Computed values

compound	symmetry	case	lab value	theory	result
NbPS6	I41/acd	-	-	r²SCAN+rVV10	electron density-of-states effective mass 2.6 m_0; effective DOS Nc (T = 300 K) 1e+20 cm^-3; energy separation between the two lowest conduction bands 0.00 eV; effective mass of a hole (m*h) 1.3 m_0; valence band DOS mass 1.4 m_0; effective DOS Nv (T = 300 K) 4e+19 cm^-3
monoclinic silver fluorosulfate (AgSO3F)	C2/m, monoclinic	-	-	r²SCAN+rVV10	Ag 4d orbital occupancy per atom 9.9; occupied Ag 4d band center relative to the valence band maximum -0.85 eV; S 3p orbital occupancy per atom 1.3; occupied S 3p band center relative to the valence band maximum -7.20 eV; O 2p orbital occupancy per atom 4.9; occupied O 2p band center relative to the valence band maximum -3.99 eV
monoclinic CsGaSnS4	P21/m, monoclinic	-	CsGaSnS4 (α, orthorhombic): band gap 3.07 eV	HSE06	calculated band-gap energy 2.92 eV
monoclinic LaGa2Al3	C2/m, monoclinic	-	-	r2SCAN	formation enthalpy -0.38 eV atom⁻¹
orthorhombic BaNiF5	P212121, orthorhombic	-	-	r²SCAN+U and HSE06	electronic dielectric constant 2.67; ε_ion 5.22; real part of the refractive index 1.63; double refraction 0.035; normal-incidence reflectance below the band gap 0.058; electronic polarizability 8.08 Å³ per formula unit
triclinic C19H14IN	P-1, triclinic	-	-	r²SCAN+rVV10	formation energy relative to the convex hull 210 meV atom⁻¹; E_coh per atom 5.27 eV atom⁻¹; D_calc 1.75 g cm⁻³; ΔHf (incl. SOC) 0.033 eV atom⁻¹
monoclinic Bi3OsO7	P21, monoclinic	-	-	r2SCAN	E(VB) − E(VB−1) in the spin channel of the valence-band maximum 0.00 eV
monoclinic Ca8Mg2Cu	C2/m, monoclinic	-	-	r2SCAN	hyperbolic bandwidth 0.00 eV; average interband ε₂ between 800 and 2500 nm 26
Ba3S4I2	C2/c	Te on I's site	-	r²SCAN+rVV10 with HSE06 band edges	donor level (+/0) above Ev 0.80 eV; donor level (+/0) below Ec 2.45 eV; acceptor level (0/-) above Ev 0.82 eV; acceptor level (0/-) below Ec 2.43 eV
orthorhombic Y2MgNi2	Immm, orthorhombic	-	-	r2SCAN	unscreened free-carrier plasma energy ħω_p 3.93 eV; lowest unscreened intraband plasma energy over electric-field directions 3.15 eV; position of the lowest plasmon resonance 12.63 eV; −ε1/ε2 at 633 nm 0.20; solar absorptance of an opaque sample 40 %; T_lum (film thickness 10 nm) 28 %
tetragonal Ni2Pd2SnSi	P4mm, tetragonal	-	-	r2SCAN	real part of the dielectric function at 633 nm -2.1; ε″(633 nm) 18
LaVxSc1−xO3 (x = 0.375)	Pnma, orthorhombic	substitutionally disordered alloy	-	r²SCAN+U	mean absolute spin magnetic moment within V atomic spheres 1.50 μB